[DFT-HSE06] PtCu3 [C2/m], cell parameters taken from PtAu3: DOS near E_F (about ±0.2 eV) = 0.281 states/eV per atom, Fermi-surface average of v_F = 8.850 10⁵ m/s